Calculated properties

We ran Boltzmann equation in r2SCAN+rVV10 on Hg2CdZnSe4 [I-4, tetragonal] (temperature: 300) and found that its average κL at 300 K (BTE, r2SCAN) is 0.57 W/mK, its worst-direction phonon thermal conductivity kph at 300 K (Boltzmann transport, r2SCAN) is 0.56 W/mK, its lattice thermal conductivity anisotropy ratio κ_max/κ_min at 300 K (BTE, r2SCAN) is 1.03, its mean phonon Γ/ω (r2SCAN+vdW, 300 K) is 5.5 % and its relative coherence contribution to the lattice thermal conductivity at 300 K (BTE, r2SCAN) is 17.89 %.
We ran Boltzmann equation in r2SCAN on HgAs4 [P2_12_12_1, orthorhombic] (temperature: 300) and found that its average κL at 300 K (BTE, r2SCAN) is 0.65 W/mK, its worst-direction phonon thermal conductivity kph at 300 K (Boltzmann transport, r2SCAN) is 0.57 W/mK, its lattice thermal conductivity anisotropy ratio κ_max/κ_min at 300 K (BTE, r2SCAN) is 1.31, its average phonon linewidth-to-frequency ratio at 300 K from the Boltzmann transport equation with r2SCAN is 1.88 % and its relative coherence contribution to the lattice thermal conductivity at 300 K (BTE, r2SCAN) is 9.58 %.
We ran Boltzmann equation in r2SCAN+rVV10 on wurtzite BeTe (temperature: 300) and found that its average κL at 300 K (BTE, r2SCAN) is 64.53 W/mK, its lattice thermal conductivity along the least conductive direction at 300 K (dispersion-corrected r2SCAN) is 61.5 W/mK, its lattice thermal conductivity anisotropy ratio κ_max/κ_min at 300 K (BTE, r2SCAN) is 1.07, its average phonon linewidth-to-frequency ratio at 300 K from the Boltzmann transport equation with r2SCAN is 0.22 % and its relative coherence contribution to the lattice thermal conductivity at 300 K (BTE, r2SCAN) is 0.03 %.